Calculations on Fr2K2OCl2 in I4/mmm with PBE0-1/3 yield a volume of the unit cell of 486.8 Å³, a number of formula units Z of 2 and a volume per atom of 34.77 Å³.

With MACE-MPA-0 (machine-learned potential), we obtain for MgZn5S3Te3 in P3m1 a volume of the unit cell of 305.7 Å³ and a number of atoms in the cell of 12.

Calculations on LiCaAlF6 in P31c with HSE06 yield a volume of the unit cell of 222.1 Å³, a number of atoms in the cell of 18 and a volume per atom of 12.34 Å³.

With SOGGA, we obtain for MgZnIn2As2Se2 in Pm a volume of the unit cell of 209.3 Å³ and a number of formula units Z of 1.